Within r2SCAN+rVV10, NbBS in R$\bar{3}$m is found to have a wavelength of the reflectance dip of 730 nm and a reflectance at the dip minimum of 37 %.
Within GGA-PBEsol, CdZnTe2 in Pna21 (-3.6% uniaxial strain along [001], other dimensions held) is found to have a theoretical E$_g$ (direct) of 1.103 eV.
Ag$_8$BC$_3$ in Pm$\bar{3}$m was studied in r²SCAN, where its electronic DOS in a window of about ±0.4 eV centered on the Fermi energy equals 0.488 states/eV per atom.
ordered Sr$_{0.5}$Ca$_{0.5}$Zn$_2$ in F$\bar{4}$3m was studied in r²SCAN, where its electric field gradient V$_{zz}$ at Sr equals 0.00 ×10²¹ V/m², its electric field gradient V$_{zz}$ at Ca equals 0.00 ×10²¹ V/m², its electric field gradient V$_{zz}$ at Zn equals 0.70 ×10²¹ V/m², its asymmetry parameter of the electric field gradient at Zn equals 0.00, its Zn quadrupolar coupling magnitude equals 2.06 MHz and its highest-frequency Zn NQR line equals 0.619 MHz.
Ni3Sn in Pm-3m (on the lattice of Ni3Ga) was studied in GGA-PBEsol, where its electronic DOS in a window of about ±0.2 eV centered on the Fermi energy equals 0.572 states/eV per atom, its avg. Fermi velocity v$_F$ equals 1.770 10⁵ m/s and its largest single-site spin moment (m$_{max}$) equals 0.000 μB.
Within r2SCAN+rVV10, Sr$_5$BaTe$_6$ in C2/m (at a temperature of 300 K) is found to have a phonon frequency at which cumulative κ$_{lat}$ reaches 50% of the total of 51 cm^-1 and a phonon frequency at which cumulative κ$_{lat}$ reaches 90% of the total of 87 cm^-1.
Within PET-OMat-S (machine-learned potential), VTaTiC$_2$ in C2 is found to have a volume per atom of 12.1 A^3/atom.
Within HSE, In incorporated on the Sn sublattice (In$_\text{Sn}$) in SnB$_2$O$_3$F$_2$ in P31m is found to have an E(0/+1) - E$_{VBM}$ of 1.21 eV, an E$_{CBM}$ - E(0/+1) of 4.60 eV, an E(-1/0) - E$_{VBM}$ of 2.61 eV and an E$_{CBM}$ - E(-1/0) of 3.20 eV.
Hf$_2$AsSe$_2$ in R$\bar{3}$m was studied in r2SCAN+rVV10, where its elastic stiffness C11 equals 148 GPa, its elastic stiffness C12 equals 35.9 GPa, its elastic stiffness C13 equals 17.8 GPa, its elastic stiffness C33 equals 56.6 GPa, its elastic stiffness C44 equals 16.1 GPa and its elastic stiffness C14 equals -6.1 GPa.
Within PBEsol+DMFT, Ru substituting for Tc in TcCl3 in R-3m (1 in 6) is found to have a largest local d moment surviving at long times in the paramagnet of 0.539 μB and a highest instantaneous on-site magnetic moment of the d electrons of 1.820 μB.
Within r²SCAN, ScHfMnBe in F-43m is found to have a theoretical density of 6.98 g/cm³, a decomposition energy (negative if stable) of 210 meV/atom, a cohesion energy of 4.29 eV per atom and a Fermi-level density of states of 0.87 per eV per atom.
Ga on La's site in La2CuGaSe5 in Cmc21 (site 4a at 0 0.12 0) was studied in HSE (remark: further charges may be stable), where its E(-1/0) - E$_{VBM}$ equals 1.25 eV, its E$_{CBM}$ - E(-1/0) equals 0.15 eV, its E(-2/-1) - E$_{VBM}$ equals 1.33 eV and its E$_{CBM}$ - E(-2/-1) equals 0.07 eV.
Within WC, NiCo$_2$Ru$_2$Si$_{10}$ in C2/m is found to have an electronic DOS in a window of about ±0.4 eV centered on the Fermi energy of 0.294 states/eV per atom.
Within HISS, Sc$_2$S in P4/nmm is found to have a theoretical band-gap energy of 0.00 eV.
RhBiSe in P2$_1$3 was studied in r²SCAN, where its k²_max (thickness-shear mode) equals 0.2 %, its maximum e$_{31}$,f of a clamped film equals 0.25 C/m2 and its energy harvesting figure of merit in the optimum orientation equals 0.2 GPa.
Within r²SCAN, CsGeF$_5$ in Imma is found to have a ΔE$_{hull}$ of 28 meV/atom, a cohesion energy of 4.14 eV per atom and a theoretical density of 3.91 g/cm³.
Ag2ZnSiTe4 in I-4 (at 300 K) was studied in r2SCAN+rVV10, where its lattice thermal conductivity (κ$_l$) along [100] equals 1.1 W/(m·K), its lattice thermal conductivity along the b axis equals 1.1 W/(m·K) and its LTC along the c-axis equals 1.0 W/(m·K).
Within r2SCAN+D3(BJ)-ATM, C substituting for N in CaLa2SnN in P2/m (1 in 6) is found to have an energy of substitution of 2.67 eV.
Within HSE, Ti$_2$KF$_7$ in P2/m is found to have an electronic part of the relative permittivity (ε$_{el}$) of 2.35, a n of 1.53, a n$_{max}$ − n$_{min}$ of 0.032, a reflectance in the transparent region below the gap of 0.044 and an α$_{el}$ of 9.84 Å³ per formula unit.
La incorporated on the Sr sublattice (La$_\text{Sr}$) in ZrSr$_2$O$_4$ in Pbam was studied in r2SCAN with HSE06 band edges (remark: further charges may be stable), where its number of unpaired electrons in the +1 charge state equals 0.00 and its number of unpaired electrons in the 0 charge state equals 1.
MgCu$_2$SiSeS$_3$ in Cm (at a temperature of 600 K) was studied in r²SCAN, where its lattice thermal conductivity (κ$_l$) along [100] equals 2.5 W/(m·K), its lattice thermal conductivity along the b axis equals 2.7 W/(m·K) and its LTC along the c-axis equals 2.4 W/(m·K).
Within r2SCAN+rVV10, amorphous Hf66Si25Al9 oxide (remark: a learned potential made the glass) is found to have a harmonic vibrational heat capacity per unit mass at 500 K of 0.400 J g⁻¹ K⁻¹ and a harmonic vibrational heat capacity per unit mass at 600 K of 0.417 J g⁻¹ K⁻¹.
Within r2SCAN+rVV10, Np$_2$AcTl$_3$Te$_6$ in C2/m is found to have a hole effective mass along a direction 13° from [10$\bar{1}$] of 0.19 m_e, a hole effective mass along a direction 10° from [101] of 0.96 m_e and a hole eff. mass (b direction) of 1.2 m_e.
Within r²SCAN, Co4AsP3Te4 in Cm is found to have an electronic DOS in a window of about ±0.4 eV centered on the Fermi energy of 0.226 states/eV per atom.
Ga2AlN3 in Cmc21 was studied in r²SCAN, where its compression modulus equals 202 GPa.
Cl incorporated on the O sublattice (Cl$_\text{O}$) in PdSeO$_4$ in C2/c (on the 8f position with (x, y, z) = (0.02, 0.23, 0.08)) was studied in r2SCAN with HSE06 band edges, where its number of unpaired electrons in the +1 charge state equals 0.00, its number of unpaired electrons in the 0 charge state equals 1 and its number of unpaired electrons in the -1 charge state equals 0.00.
Within HSE06 + SOC, n-type carriers in CuLaBaO$_3$ in Cmcm is found to have a thermopower S with 1e+18 carriers/cm³ at 300 K of -608 uV/K, a thermopower S with 1e+19 carriers/cm³ at 300 K of -410 uV/K, a thermopower S with 1e+20 carriers/cm³ at 300 K of -212 uV/K and a thermopower S with 1e+21 carriers/cm³ at 300 K of -47 uV/K.
Within r2SCAN+rVV10, C$_{21}$H$_{21}$NO in P1 is found to have an electric field gradient V$_{zz}$ at O of -16.3 ×10²¹ V/m², an asymmetry parameter of the electric field gradient at O of 0.13, an O quadrupolar coupling magnitude of 10.1 MHz, a highest-frequency O NQR line of 3.01 MHz, an electric field gradient V$_{zz}$ at N of -8.09 ×10²¹ V/m² and an asymmetry parameter of the electric field gradient at N of 0.06.
Within r²SCAN, Ra2PdO4 in I4/mmm is found to have a bandwidth of hyperbolic dispersion of 0.62 eV and a mean imaginary part of the interband dielectric function from 800 to 2500 nm of 2.8.
WMoRhIr in Pmmm was studied in r²SCAN, where its elastic stiffness C44 equals 216 GPa, its elastic stiffness C55 equals 277 GPa and its elastic stiffness C66 equals 221 GPa.
Within r²SCAN, Y$_2$Sr$_2$Se$_5$ in C2/m is found to have a volume per atom of 30.9 A^3/atom.
Within r2SCAN+rVV10, the (10$\bar{1}$7) surface of Ge$_3$Te$_4$ in R$\bar{3}$m is found to have a γ$_{surf}$ of 0.31 J/m2.